Computed values

Compound	Space group	Method	Heat of formation [eV atom⁻¹]	measured
TeI4	I41/amd	vdW-DF-cx	-0.09	TeI4 (phase not stated): formation enthalpy = -45.18 kJ/mol (298.15 K, vapour pressure)
Au$_{3}$Cu$_{4}$Ga$_{2}$	No. 12	r²SCAN	-0.08	-
AlCCrMn	No. 51	r²SCAN	-0.15	-
CHf$_{2}$Zn	No. 63	r²SCAN	-0.69	-
BRh$_{6}$Zr$_{2}$	No. 225	r²SCAN	-0.88	-
PdSc$_{2}$Si	No. 11	r²SCAN	-0.86	-
MoO$_{5}$Sn	No. 2	r2SCAN+rVV10	-2.01	-
Ag$_{2}$S$_{4}$TiZn	No. 82	r2SCAN+SOC	-0.85	-
Au$_{2}$BiPd$_{3}$	No. 123	r²SCAN	-0.14	-
MoPAs	Cmc21	PET-MAD-S 1.6 (machine-learned potential)	-0.44	-
Ba2CaSe3	Fddd	r2SCAN+rVV10	-2.33	-
Al$_{3}$CuK$_{2}$Te$_{6}$	No. 15	r²SCAN	-0.79	-
In$_{3}$O$_{2}$Y$_{6}$	No. 139	HSE	-1.43	-
CsCu$_{2}$I$_{3}$	No. 63	revPBE	-0.62	-
PSeU	No. 129	GGA-PBEsol	-0.95	-
Ca$_{3}$Cl$_{2}$Cu$_{3}$LaO$_{6}$	No. 107	r2SCAN+rVV10	-2.32	-
AuIn$_{5}$S$_{4}$Se$_{4}$	No. 111	r²SCAN	-0.63	-
AlAuPt$_{2}$	No. 123	r²SCAN	-0.66	-
Pr2MgGe2	P4/mbm	r²SCAN	-0.85	-
Ba$_{7}$Cu$_{24}$MgO$_{32}$	No. 8	r2SCAN+U	-1.32	-
Mo$_{3}$Ta$_{2}$	No. 69	r²SCAN	-0.06	-
GaInTe$_{4}$Zn	No. 82	r²SCAN	-0.48	-
C$_{14}$H$_{42}$CdN$_{4}$O$_{16}$	No. 5	r2SCAN+rVV10	-0.66	-
PdS$_{6}$V$_{2}$	No. 12	r2SCAN+D3(BJ)	-0.78	-